Computed values

Crystal & Space group & Theory & Volume of the unit cell (28 atoms) [Å³] \\
\hline
copper oxyselenite (Cu2O(SeO3)) & Cc & r²SCAN+U & 346.1 \\